DFT results

crystal & symmetry & method & result \\
\hline
La$_4$SbTe$_2$Se & No. 10 & r2SCAN+rVV10 & mean on site force constant (La) 89 N/m; mean on site force constant (Sb) 118 N/m; mean on site force constant (Te) 91 N/m; mean on site force constant (Se) 91 N/m \\
Hf$_4$AlC$_3$ & No. 194 & r²SCAN & mean on site force constant (Hf) 280 N/m; mean on site force constant (Al) 78 N/m; mean on site force constant (C) 239 N/m \\
Sm$_3$WO$_6$(BO$_3$) & No. 173 & r²SCAN & mean on site force constant (Sm) 217 N/m; mean on site force constant (W) 680 N/m; mean on site force constant (B) 642 N/m; mean on site force constant (O) 254 N/m \\
stannite Cu$_2$CoSnSe$_4$ & - & r²SCAN & mean on site force constant (Cu) 67 N/m; mean on site force constant (Co) 119 N/m; mean on site force constant (Sn) 162 N/m; mean on site force constant (Se) 132 N/m \\
BaZnOS & No. 63 & r²SCAN & mean on site force constant (Ba) 84 N/m; mean on site force constant (Zn) 145 N/m; mean on site force constant (O) 123 N/m; mean on site force constant (S) 113 N/m \\
ordered Sr$_{1.5}$Ca$_{0.5}$MnO$_4$ & No. 99 & r2SCAN+U & mean on site force constant (Sr) 142 N/m; mean on site force constant (Ca) 96 N/m; mean on site force constant (Mn) 402 N/m; mean on site force constant (O) 171 N/m \\
Al(OH)$_2$Br·2H$_2$O & No. 15 & r2SCAN+rVV10 & mean on site force constant (Al) 371 N/m; mean on site force constant (O) 538 N/m; mean on site force constant (H) 267 N/m; mean on site force constant (Br) 39 N/m \\
Sr$_2$Zn$_2$Sb$_2$O & No. 194 & r²SCAN & mean on site force constant (Sr) 67 N/m; mean on site force constant (Zn) 100 N/m; mean on site force constant (Sb) 109 N/m; mean on site force constant (O) 107 N/m \\
Fe$_3$ZnC & No. 166 & r²SCAN & mean on site force constant (Fe) 190 N/m; mean on site force constant (Zn) 90 N/m; mean on site force constant (C) 318 N/m \\
Ca5Pb9MnSi9O33 & P-6 & r2SCAN+U & mean on site force constant (Ca) 119 N/m; mean on site force constant (Pb) 143 N/m; mean on site force constant (Mn) 118 N/m; mean on site force constant (Si) 721 N/m; mean on site force constant (O) 270 N/m \\
Sr2YBiO6 & P21/c & r²SCAN & mean on site force constant (Sr) 105 N/m; mean on site force constant (Y) 248 N/m; mean on site force constant (Bi) 486 N/m; mean on site force constant (O) 152 N/m \\
kermesite (Sb$_2$OS$_2$) & - & r2SCAN+rVV10 & mean on site force constant (Sb) 176 N/m; mean on site force constant (O) 193 N/m; mean on site force constant (S) 106 N/m \\
ordered W$_{0.25}$Mo$_{0.75}$ & No. 225 & r²SCAN & mean on site force constant (W) 251 N/m; mean on site force constant (Mo) 244 N/m \\
Ca$_5$Sb$_3$F & No. 140 & r2SCAN+rVV10 & mean on site force constant (Ca) 71 N/m; mean on site force constant (Sb) 83 N/m; mean on site force constant (F) 77 N/m \\
Cs2UBr6 (cesium hexabromouranate(IV)) & Fm-3m & r2SCAN+U & mean on site force constant (Cs) 13 N/m; mean on site force constant (U) 220 N/m; mean on site force constant (Br) 50 N/m \\
MnInCrS$_4$ & No. 74 & r²SCAN & mean on site force constant (Mn) 104 N/m; mean on site force constant (In) 137 N/m; mean on site force constant (Cr) 173 N/m; mean on site force constant (S) 131 N/m \\